Simulation summary

| Crystal | Symmetry | Method | Magnetization M [μB/atom] |
|---|---|---|---|
| BaMn2P2O8 | R-3, #148 | r2SCAN+U | 0.00 |
| RuPdF6 | R-3, #148 | r²SCAN | 0.00 |